DFT results

PET-OMat-S (machine-learned potential) predicts that Hf3Co2Cu3 (space group P-62m) has a unit cell volume of 123.5 Å³, a number of formula units Z of 1 and a volume per atom of 15.44 Å³. mBEEF predicts that MoK2OBr5 (space group I4mm) has a unit cell volume of 564.5 Å³ and a number of formula units Z of 2. MACE-MPA-0 (machine-learned potential) gives Os4RbCsO12 (space group I-4m2) (remark: doubtful) a unit cell volume of 541.1 Å³ and a number of formula units Z of 2. BEEF-vdW gives Pb3Rh4HfLa2 (space group P-4m2) a unit cell volume of 235.5 Å³ and a number of formula units Z of 1. PET-OMat-S (machine-learned potential) predicts that CuIrCa2C (space group P4/mmm) has a unit cell volume of 99.47 Å³ and a number of atoms in the cell of 5. DFT-PBEsol gives ScAuSnS4 (space group Imma) a unit cell volume (28 atoms) of 599.7 Å³. r2SCAN+rVV10 gives Rh4AcKAs4 (space group C2/m) a unit cell volume of 404.4 Å³ and a number of atoms in the cell of 20. PET-MAD-S 1.6+D3(BJ) (machine-learned potential) gives Cu3AgCd2Ge2Te8 (space group C2) a unit cell volume of 927.3 Å³ and a number of formula units Z of 2.